According to r2SCAN, Nb5Ni2Os11 in Cmmm has a net magnetic moment of 0.00 μB per formula unit. At the r2SCAN+U level, Lu2Mo2O7 in I41/a shows a magnetic moment of 4.00 μB/formula unit. At the HSE06 level, MgSm2Y in P4mm (remark: another spin order may be lower) shows a net magnetic moment of 14.60 μB per formula unit. At the r2SCAN level, La2Mn3FeSi4 in P-4m2 shows a total magnetization per formula unit of 2.68 μB. According to r2SCAN, Co2VSe4 in C2/m has a magnetic moment per formula unit of 3.00 μB. At the r2SCAN level, LaNbO4 in P2_1 shows a total magnetic moment per formula unit of 0.00 μB. According to r2SCAN+rVV10, Na3HoCl6 in P21/c (remark: 4f moments left out) has a total magnetic moment of 0.00 μB per formula unit. At the HSE06+D3(BJ) level, WVS2Se2 in P-6m2 shows a total magnetic moment of 1.03 μB per formula unit.